Calculated properties

FePd3Ni3Al [P-4m2] | DFT (PBE) (remark: another spin order may be lower) | magnetic moment per formula unit: 5.14 μB
KSmB12 [Fm-3m, no. 225] | DFT (PBEsol) (remark: 4f moments left out) | magnetic moment per formula unit: 0.00 μB
Mg8GeSi3O16 [Cm, no. 8] | DFT (r2SCAN) | magnetic moment per formula unit: 0.00 μB
Ba3MnSb2O6 [P-3m1, no. 164] | DFT (PBEsol) (remark: other calculations of this phase find no net moment) | magnetic moment per formula unit: 4.33 μB
6H-lead diiodide | r²SCAN+rVV10 | magnetic moment per formula unit: 0.00 μB
Co2Al [P-3m1] | DFT (r2SCAN) | magnetic moment per formula unit: 2.89 μB
inverse Heusler Fe2CuAl | DFT (r2SCAN) | magnetic moment per formula unit: 5.01 μB
TaTiCoIn [P4mm, no. 99] | PBEsol+SOC (remark: another spin order may be lower) | magnetic moment per formula unit: 0.72 μB
Cu4Co3Ni [P4/mmm, no. 123] | DFT (PBE) (remark: another spin order may be lower) | magnetic moment per formula unit: 5.55 μB
Fe2MnGa [Fm-3m, no. 225] | LAK | magnetic moment per formula unit: 9.50 μB
CdGa4As4S [R3m, no. 160] | r²SCAN+rVV10 | magnetic moment per formula unit: 0.00 μB
Li25MnO13 [C2/m, no. 12] | hybrid DFT (HSE06) | magnetic moment per formula unit: 4.00 μB
Ti6AuSn [Pm-3] | DFT (r2SCAN) | magnetic moment per formula unit: 0.00 μB
CuRuO4 [Cmmm, no. 65] | DFT (r2SCAN) | magnetic moment per formula unit: 0.00 μB
MnTlAs [P4/mmm, no. 123] | DFT (r2SCAN) | magnetic moment per formula unit: 0.00 μB
Sc2CrMoN5 [P21/m, no. 11] | DFT (r2SCAN) | magnetic moment per formula unit: 0.00 μB
YbPt3 [Pm-3m, no. 221] | DFT (PBE) | magnetic moment per formula unit: 0.66 μB
Ca5TeSe4 [R-3m, no. 166] | r²SCAN+rVV10 | magnetic moment per formula unit: 0.00 μB
KMnPu2Se4 [Cmcm, no. 63] | r²SCAN+rVV10 | magnetic moment per formula unit: 6.0 μB
Bi2Ti4O11 [C2/m] | DFT (r2SCAN) | magnetic moment per formula unit: 0.00 μB
Cs3LiHfO4 [P21/m, no. 11] | hybrid DFT (HSE06) | magnetic moment per formula unit: 0.00 μB
Ti4V2Mo [R-3m, no. 166] | DFT (r2SCAN) | magnetic moment per formula unit: 0.00 μB
Ta6W5Ir [Immm, no. 71] | DFT (r2SCAN) | magnetic moment per formula unit: 0.00 μB
Ba2MoN2 [P63/m, no. 176] | DFT (r2SCAN) (remark: the magnetic order is undecided) | magnetic moment per formula unit: 0.22 μB